Simulation summary

| formula | symmetry | system | functional | result |
|---|---|---|---|---|
| monoclinic C₉H₇BrN₂O | #14 | - | r2SCAN+rVV10 | cell volume per atom 11 Å^3/atom |
| triclinic AsSeS | #1 | v_Se⁰ (site 2 of 2), relative to the pure elements, supercell of 36 atoms | r2SCAN+D3(BJ) | ΔEf 0.3 eV |
| triclinic Bi₇Ta₃O₁₈ | #1 | F_O, 1a (0.32, 0.47, 0.93) | r2SCAN with HSE06 band edges | ZPL energy for hole capture by the 0 charge state 3.10 eV; relaxation energy for hole capture in charge state 0 1.25 eV; average vibrational quantum for hole capture by a center of charge 0 40 meV; Huang–Rhys factor (lower bound) for hole capture in the 0 charge state 31.8; classical activation barrier to radiationless hole capture at a centre of charge 0 0.68 eV; emission peak energy for radiative hole capture in charge state 0 1.84 eV |
| B-Ta₂O₅ | #15 | Ge_Ta | r2SCAN with HSE06 band edges | number of singly occupied orbitals in the +1 charge state 0.00; number of singly occupied orbitals in the 0 charge state 1; number of singly occupied orbitals in the -1 charge state 0.00 |
| tetragonal Ni₅Rh₄ | #139 | - | r²SCAN | μ_0M_s 0.87 T; Fermi-level spin polarization -38 % |
| Li4Cu8GeSi3 | Pm-3m | - | r²SCAN | optical transmission window width above the lowest-energy plasmon 0.00 eV; spectral bandwidth of optical hyperbolicity 0.00 eV; chroma C* 46; lightness index L* 57; a* (CIE 1976 L*a*b*) 41; b* -21 |
| α-FeP₄ | #14 | O_P, crystallographic site 4e at (0.35, 0.11, 0.15), synthesis conditions most favoring the defect | r2SCAN with HSE06 band edges | defect formation enthalpy with the Fermi energy at midgap 2.18 eV |
| hexagonal Hf₂CAs | #194 | - | DFT-LDA | formation energy from the elements -1.1 eV atom⁻¹ |
| V10Ge3Si3 | Fmm2 | - | GGA-PBEsol | shear modulus μ 123 GPa; elastic modulus 305 GPa |
| SrHfP2 | R-3m | - | r²SCAN | shear modulus μ 57 GPa; elastic modulus 140 GPa |
| Co3SnN | Fd-3m | - | r²SCAN | Co 3d PDOS at EF (states/eV/Co atom) 0.53; Sn 5s PDOS at EF (states/eV/Sn atom) 0.017; Sn 5p PDOS at EF (states/eV/Sn atom) 0.12; N 2p PDOS at EF (states/eV/N atom) 0.090 |
| tetragonal ScMg₄Pt₅ | #123 | - | r²SCAN | lightness in the CIE L*a*b* color space 85; a* value -1; CIE 1976 b* coordinate 7; CIELAB chroma 7 |
| rhombohedral Cu₃NpBr₈ | #166 | - | HSE | calculated single-spin-channel band gap 3.06 eV |
| In4AsP3 | Amm2 | - | r2SCAN and r2SCAN+rVV10 | high-frequency relative permittivity 10.3; lattice contribution to the permittivity ε_latt 2.90; RI 3.20; birefringence 0.004; normal-incidence reflectivity from ε∞ 0.275; electronic part of the polarisability (αel) 37.7 Å³ per formula unit |
| orthorhombic RbLiHfSe₃ | #63 | - | r2SCAN+rVV10 | magnitude of the Li quadrupole coupling constant 0.020 MHz; max. NQR freq. (Li) 0.010 MHz; Vzz at the Hf nucleus 7.04 ×10²¹ V/m²; asymmetry parameter η of the Hf EFG tensor 0.10; magnitude of the Hf quadrupole coupling constant 574 MHz; max. NQR freq. (Hf) 123 MHz |
| tetragonal ZnIn₂GeN₄ | #121 | - | HSE | calculated smallest direct gap 1.54 eV; calculated Eg (with SOC) 1.54 eV |